Within r²SCAN, PtGeSe (Pca21) is found to have a bulk modulus of 134 GPa. Am2O2Br (C2/m) was studied in r²SCAN, where its electrons per atom (filled shells, Am 6d) equals 1.1, its band centre from the Fermi level (filled shells, Am 6d) equals -4.95 eV, its electrons per atom (filled shells, Am 5f) equals 6.5, its band centre from the Fermi level (filled shells, Am 5f) equals -0.65 eV, its electrons per atom (filled shells, O 2p) equals 4.7 and its band centre from the Fermi level (filled shells, O 2p) equals -4.66 eV. Within r2SCAN+rVV10, HgSn2Bi2 (C2/m) is found to have an interband ε2 (0.5 eV) of 98, an interband ε2 (0.75 eV) of 66, an interband ε2 (1 eV) of 67, an interband ε2 (1.25 eV) of 57, an interband ε2 (1.5 eV) of 40 and an interband ε2 (2 eV) of 19. Within HSE, CaAuP (I-4m2) is found to have an elastic constant C33 of 162.8 GPa, an elastic constant C44 of 22.39 GPa, a Poisson's ratio (Hill average) of 0.337, a longitudinal speed of sound in a polycrystal of 4.114 km/s, a transverse speed of sound in a polycrystal of 2.040 km/s and an elastic Debye temperature of 245.6 K. Within r2SCAN+rVV10, Ge18Te82 glass (remark: a learned potential made the glass; its conductivities tend to be high) is found to have a Cahill-Pohl minimum thermal conductivity at 300 K of 0.23 W/(m K), a Cahill-Pohl minimum thermal conductivity at high temperature of 0.24 W/(m K), a longitudinal speed of sound of 2.19 km/s and a transverse speed of sound of 1.20 km/s. Within r2SCAN+rVV10 with HSE06 band edges, a H_i center in P2TeS6 (R3) (in the growth that favours it most) (remark: further charges may be stable) is found to have a formation energy with Fermi level at valence band top (charge +3) of 0.79 eV, a formation energy with Fermi level at valence band top (charge +1) of 0.03 eV and a formation energy with Fermi level at valence band top (charge -1) of 2.30 eV. SrRh2P2 (I4/mmm) was studied in r²SCAN, where its elastic constant (C11) equals 193 GPa, its elastic constant (C12) equals 76.4 GPa, its elastic constant (C13) equals 62.6 GPa, its elastic constant (C33) equals 107 GPa, its elastic constant (C44) equals 22.7 GPa and its elastic constant (C66) equals 94.7 GPa. Within HSE, vacancy-ordered double perovskite Cs2TeBr6(3 3 1) surface (Fm-3m) (top layer 2 Br (out of CsBr3), then CsBr (out of CsBr3) and Te, from the bulk band edges) is found to have a surface ionization energy of 6.62 eV.